Calculated properties

B19 VPt in Pmma by MEAM (force field) => cell volume V 56.16 Å³, number of atoms in the cell 4
As3La8PSe4 in R-3m, rhombohedral by r²SCAN+rVV10 => conventional cell volume (hexagonal axes, Z = 3) 1370 Å³
C2PbSi7 in Imm2, orthorhombic by optB88-vdW => volume of the unit cell (20 atoms) 328.0 Å³
NaNbO2 in P-3m1, trigonal by SevenNet-0 (machine-learned potential) => unit cell volume (Z = 4) 201.4 Å³
Ag2Ba7Sr2 in Cm, monoclinic by r2SCAN meta-GGA => volume of the conventional unit cell (Z = 2) 1208 Å³
CsNO3 in P31, trigonal by PET-OMATPES (a learned potential that was trained on r²SCAN), at its own relaxed structure and not DFT's => cell volume (45 atoms) 787.5 Å³, volume per atom 17.50 Å³
Hf2SeTe3 in Pm, monoclinic by r²SCAN+D3(BJ) => volume of the unit cell 536.4 Å³, number of formula units Z 3, volume per atom 29.80 Å³
SrZn5 in P6/mmm, hexagonal by r2SCAN meta-GGA => cell volume (6 atoms) 109.4 Å³